First-principles data

r2SCAN gives Pd2Sn3 in P63/mmc a cell volume V of 215.0 Å³ and a number of atoms in the cell of 10.
r2SCAN gives Hf3W2Tc4Zn in P4/mmm a volume of the conventional unit cell of 164.0 Å³ and a number of atoms in the cell of 10.
r2SCAN predicts that MnCu14Al in Amm2 has a conventional cell volume (32 atoms) of 378.9 Å³ and a volume per atom of 11.84 Å³.
HSE06 predicts that Ti4InC2O in P-6m2 has a volume of the conventional unit cell (Z = 1) of 98.01 Å³ and a volume per atom of 12.25 Å³.
MACE-MPA-0 (machine-learned potential) predicts that TiV2MoO6 in R3 (remark: doubtful: it relaxed to a cell whose proportions differ from the given one's by over 8%) has a unit cell volume (hexagonal axes, 30 atoms) of 338.1 Å³ and a volume per atom of 11.27 Å³.
PBE+D3(BJ) gives zinc blende InAs in F-43m a unit cell volume of 227.0 Å³, a number of atoms in the cell of 8 and a volume per atom of 28.38 Å³.
PBE gives Cs2GeI4 in Cmcm a unit cell volume of 1383 Å³ and a number of formula units Z of 4.
r2SCAN predicts that Pd2Ag9Au in P-1 has a volume of the unit cell (12 atoms) of 202.1 Å³.
PBE gives UBN in Cmcm a unit cell volume (12 atoms) of 139.0 Å³.
HSE12s gives Ca2ZrSnN4 in P2/m a unit cell volume (8 atoms) of 104.1 Å³.
PBE gives Y4Fe9Si5 in R3m a cell volume (hexagonal axes) of 794.3 Å³, a number of formula units Z of 3 and a volume per atom of 14.71 Å³.
optPBE-vdW predicts that V2MoRuN2 in C2 has a unit cell volume of 135.7 Å³, a number of atoms in the cell of 12 and a volume per atom of 11.30 Å³.